{"formula": "Sn2Y2Sr2O", "sg": "No. 139", "xc": "r²SCAN", "average Bader volume of Sr [Å³]": 22.1, "average Bader volume of Y [Å³]": 16.5, "average Bader volume of Sn [Å³]": 52.3, "average Bader volume of O [Å³]": 15.5}
{"formula": "Ba4BiAsI2", "sg": "P2/m", "xc": "r2SCAN+rVV10", "Ba 5p PDOS per atom integrated over occupied states": 6.0, "barycentre of the filled part of the Ba 5p band referenced to the valence band edge E_v [eV]": -13.41, "Bi 6s PDOS per atom integrated over occupied states": 1.8, "barycentre of the filled part of the Bi 6s band referenced to the valence band edge E_v [eV]": -9.05, "Bi 6p PDOS per atom integrated over occupied states": 5.0, "barycentre of the filled part of the Bi 6p band referenced to the valence band edge E_v [eV]": -0.54}